First-principles data

1. Rb2CdZn2O4 in C2/m: DFT (LDA) unit cell volume (Z = 2) 275.6 Å³, volume per atom 15.31 Å³
2. hafnium disulfide in P4_2/nmc: MACE-MPA-0 (machine-learned potential) unit cell volume (6 atoms) 123.5 Å³, volume per atom 20.58 Å³
3. ordered Mg0.75Zn0.25O in P-6m2: DFT (LDA) unit cell volume 85.83 Å³, number of atoms in the cell 8
4. intermetallic Hf4NbGa3 in I4/mmm: SG4 unit cell volume 289.9 Å³, number of formula units Z 2, volume per atom 18.12 Å³